First-principles data

[PBEsol+DMFT] CaMn2P2 (I4/mmm): γ = 45.070 mJ/(mol K²)
[PBEsol+DMFT] hexagonal NiS2 (P6_3mc, no. 186), under uniaxial strain of -1.2% in the [11-20] direction: γ = 2.787 mJ/(mol K²)
[r2SCAN] monoclinic Ag2MgSiSe3S (Cm, no. 8): vib. entropy (50 K) = 58.4 J/(mol K), vib. entropy (100 K) = 125.6 J/(mol K), vib. entropy (200 K) = 228.0 J/(mol K), vib. entropy (298 K) = 298.4 J/(mol K), vib. entropy (600 K) = 432.0 J/(mol K), vib. entropy (1000 K) = 532.0 J/(mol K)
[PBEsol] chalcopyrite AgGaS2 (I-42d, no. 122): average linear thermal expansion coefficient at room temperature = 5.479 ppm/K, thermodynamic Grüneisen parameter γth at room temperature = 0.660, isobaric heat capacity Cp at room temperature = 91.20 J/(mol K), S(298.15 K) = 136.12 J/(mol K); vs experiment: linear thermal expansion coefficient = 3.33 10⁻⁶/K (chalcopyrite, 301 K, average over axes, X-ray powder diffraction), heat capacity = 97.6 J/(mol K) (292 K), standard entropy = 145.1 J/(mol K) (298 K, EMF)
[r²SCAN+U+rVV10, harmonic] tetragonal Ga2MoO6 (P4_2/mnm, no. 136): ratio of upper to lower edge of the lowest phonon band gap (r2SCAN+U, 1 if no gap) = 1.01, zero-point vibrational energy (ZPVE) calculated with r2SCAN+U = 72.0 meV atom⁻¹, S_vib (298 K, r2SCAN+U) = 154.8 J/(mol K)
[r2SCAN] orthorhombic ordered Al0.5In0.5N (Pmn2_1, no. 31): lowest zone-center optical phonon frequency (negative if imaginary) = 106.0 cm-1, average linear thermal expansion coefficient at room temperature = 3.456 ppm/K, thermodynamic Grüneisen parameter γth at room temperature = 0.768, isobaric heat capacity Cp at room temperature = 34.90 J/(mol K), S(298.15 K) = 32.18 J/(mol K)
[PBEsol+DMFT] CoIn2, thin film exposing the (101) face, thickness of about 8 Å, with substitution of the outermost Co by Ir: γ = 8.577 mJ/(mol K²)
[r2SCAN] cubic YRhGa3 (Pm-3m, no. 221): formation energy relative to the convex hull = 42 meV atom⁻¹, cohesive energy = 4.38 eV/atom, total density of states (TDOS) at EF = 0.44 per eV per atom, γ_band = 5.15 mJ/(mol K²), crystallographic density Dx = 7.66 g cm⁻³
[PBEsol+DMFT] trigonal Nb4Ru3Mo2 (P-3m1, no. 164): γ = 30.447 mJ/(mol K²)
[harmonic phonons in HSE06 (as a correction to r²SCAN's, with PBEsol+U's Born charges)] monoclinic SrFeSbO5 (C2/c, no. 15): vibrational contribution to the entropy at T = 298 K at the HSE06 level = 160.0 J/(mol K), harmonic vibrational specific heat Cv at T = 298 K calculated with HSE06 = 152.0 J/(mol K), upper-to-lower edge frequency ratio of the lowest phonon band gap (HSE06, 1 if no gap) = 1.09, ω_max(Γ) (HSE06, no LO-TO splitting) = 828 cm-1, largest imaginary phonon frequency (HSE06, given as negative, 0 if none) = 0 cm-1, minimum Γ-point optical mode frequency with the HSE06 hybrid functional (imaginary modes negative) = 67 cm-1
[PBEsol+DMFT] trigonal TiWAl10 (P312, no. 149), ε_biax = +1% in the (0001) plane: γ = 17.75 mJ/(mol K²)
[r²SCAN+U] rhombohedral CoGa2TiO6 (R3, no. 146): vib. entropy (50 K) = 6 J/(mol K), vib. entropy (100 K) = 33 J/(mol K), vib. entropy (200 K) = 106 J/(mol K), vib. entropy (298 K) = 173 J/(mol K), vib. entropy (600 K) = 321 J/(mol K), vib. entropy (1000 K) = 443 J/(mol K)
[r2SCAN] tetragonal La8O8Te3Se (P4/mmm, no. 123): vib. entropy (50 K) = 82 J/(mol K), vib. entropy (100 K) = 228 J/(mol K), vib. entropy (200 K) = 460 J/(mol K), vib. entropy (298 K) = 628 J/(mol K), vib. entropy (600 K) = 954 J/(mol K), vib. entropy (1000 K) = 1204 J/(mol K)
[r2SCAN] SrAu3In3 (Pmmn): constant-volume heat capacity at 50 K = 105.0 J/(mol K), constant-volume heat capacity at 100 K = 149.8 J/(mol K), constant-volume heat capacity at 200 K = 168.0 J/(mol K), constant-volume heat capacity at 298 K = 171.5 J/(mol K), constant-volume heat capacity at 600 K = 173.6 J/(mol K), constant-volume heat capacity at 1000 K = 174.3 J/(mol K)
[PBEsol+DMFT] tetragonal AlVGe (P4/nmm, no. 129): γ = 5.448 mJ/(mol K²)
[r2SCAN] monoclinic SrNb4O8 (Cm, no. 8): formation energy relative to the convex hull = 23 meV atom⁻¹, cohesive energy = 6.72 eV/atom, total density of states (TDOS) at EF = 0.17 per eV per atom, γ_band = 5.1 mJ/(mol K²), crystallographic density Dx = 5.93 g cm⁻³
[r2SCAN] phosgenite (Pb2(CO3)Cl2): vib. entropy (50 K) = 50.4 J/(mol K), vib. entropy (100 K) = 115.2 J/(mol K), vib. entropy (200 K) = 204.0 J/(mol K), vib. entropy (298 K) = 263.2 J/(mol K), vib. entropy (600 K) = 380.0 J/(mol K), vib. entropy (1000 K) = 475.2 J/(mol K)
[r2SCAN] NiCuIn3 (Imma): formation energy relative to the convex hull = 60 meV atom⁻¹, cohesive energy = 3.24 eV/atom, total density of states (TDOS) at EF = 0.30 per eV per atom, γ_band = 3.55 mJ/(mol K²), crystallographic density Dx = 8.44 g cm⁻³
[r2SCAN] Ca3Pd2Sn7 (Cmmm): formation energy relative to the convex hull = 54 meV atom⁻¹, cohesive energy = 3.65 eV/atom, total density of states (TDOS) at EF = 0.40 per eV per atom, γ_band = 11.4 mJ/(mol K²), crystallographic density Dx = 6.29 g cm⁻³, ΔHf (incl. SOC) = -0.539 eV/atom
[r²SCAN, harmonic] orthorhombic CaSn5O11 (Cmcm, no. 63): S_vib(298 K, r2SCAN) = 338 J/(mol K), ω_max(Γ) (r2SCAN, no LO-TO splitting) = 809 cm-1, largest imaginary phonon frequency (r2SCAN, given as negative, 0 if none) = 0 cm-1, min ω_opt(Γ) (r2SCAN, < 0 if imaginary) = 43 cm-1, phonon DOS centroid (r2SCAN) = 359 cm-1, zero-point energy (ZPE) calculated with r2SCAN = 66.8 meV atom⁻¹
[r2SCAN] hexagonal YCo6P4 (P-6m2, no. 187): formation energy relative to the convex hull = 33 meV atom⁻¹, cohesive energy = 4.87 eV/atom, total density of states (TDOS) at EF = 0.31 per eV per atom, γ_band = 8.1 mJ/(mol K²), crystallographic density Dx = 7.30 g cm⁻³
[r2SCAN] orthorhombic Y2CoPtAl4 (Amm2, no. 38): formation energy relative to the convex hull = 45 meV atom⁻¹, cohesive energy = 4.90 eV/atom, total density of states (TDOS) at EF = 0.59 per eV per atom, γ_band = 11.12 mJ/(mol K²), crystallographic density Dx = 6.06 g cm⁻³, ΔHf (incl. SOC) = -0.774 eV/atom
[PBEsol+DMFT] orthorhombic Sn2V2CGe3 (Pmm2, no. 25): γ = 24.128 mJ/(mol K²)
[r2SCAN] KMnCuAs2 (I-4m2): formation energy relative to the convex hull = 8 meV atom⁻¹, cohesive energy = 3.20 eV/atom, total density of states (TDOS) at EF = 0.32 per eV per atom, γ_band = 3.75 mJ/(mol K²), crystallographic density Dx = 4.63 g cm⁻³